{"formula": "As₄CaNiPdSr", "sg": "P1", "xc": "r2SCAN meta-GGA", "longest distance from Ca to its first shell of neighbours [Å]": 3.500}